Simulation summary

AsSb4Te7 (P-3m1) | r2SCAN+D4 | Wulff shape elongation 1 | flatness of the minimum-surface-energy crystal shape 1.89 | percentage area of the main crystallographic form in the equilibrium habit 40 % | area-weighted mean surface energy from the Wulff construction 0.22 J/m2 | formation energy of a 5-nanometer particle 0.005 eV/atom | equilibrium morphology sphericity 0.86
Ca2Cu2Sn3 (Cmcm) | r2SCAN+rVV10 | Wulff shape elongation 1.04 | flatness of the minimum-surface-energy crystal shape 1.009 | percentage area of the main crystallographic form in the equilibrium habit 38 % | area-weighted mean surface energy from the Wulff construction 0.87 J/m2 | formation energy of a 5-nanometer particle -0.278 eV/atom | equilibrium morphology sphericity 0.95
B2GdHO5 (P21) | r2SCAN meta-GGA | Wulff shape elongation 1.15
zinc-blende BePo (F-43m) | r2SCAN meta-GGA | Wulff shape elongation 1 | flatness of the minimum-surface-energy crystal shape 1 | percentage area of the main crystallographic form in the equilibrium habit 100 % | area-weighted mean surface energy from the Wulff construction 0.348 J/m2 | formation energy of a 5-nanometer particle -0.059 eV/atom | equilibrium morphology sphericity 0.90